When Ba2CaBiO6 (space group R-3) is calculated with r2SCAN+D3(BJ), the unit cell volume (hexagonal axes, Z = 3) is 479.2 Å³.

When the Sr-Mg-Pb compound SrMg2Pb (space group P4/mmm) is calculated with DFT (PBEsol), the unit cell volume is 118.2 Å³, the number of atoms in the cell is 4 and the volume per atom is 29.56 Å³.

When cubic BAs (space group F-43m) is calculated with RPBE+D3, the unit cell volume (Z = 4) is 110.9 Å³.

We ran PET-MAD-S 1.6+D3(BJ) (machine-learned potential) on PoTe3Se8 (space group P2/m) and found that its unit cell volume is 335.8 Å³ and its number of atoms in the cell is 12.

We ran PET-MAD-S 1.6 (machine-learned potential) on lead chloride (PbCl2) (space group P4_2/mnm) and found that its unit cell volume (Z = 2) is 202.3 Å³.

We ran BEEF-vdW on the Mo-W compound MoW7 (space group P4/mmm) and found that its unit cell volume is 129.3 Å³ and its number of formula units Z is 1.

We ran r2SCAN meta-GGA on AgPd(SO4)2 (space group C2/m) and found that its unit cell volume (24 atoms) is 309.1 Å³ and its volume per atom is 12.88 Å³.

When Li4Ta3NbO12 (space group R3) is calculated with MACE-MPA-0 (machine-learned potential), the unit cell volume (hexagonal axes) is 654.7 Å³ and the number of formula units Z is 3.